Computed values

Task: estimate the r2SCAN+rVV10 result for Li2PbPaCl8 in P-1.
Answer: electron mass (at 12° from [01−1]) 25 m_e and electron mass (at 15° from the normal to the bc plane) 46 m_e

Q: What does r2SCAN give for Sc5Ag4Au in P4/mmm?
A: The states at the Fermi level per eV per atom of its element (Sc 3d) is 0.88, the states at the Fermi level per eV per atom of its element (Ag 4d) is 0.065 and the states at the Fermi level per eV per atom of its element (Au 5d) is 0.084.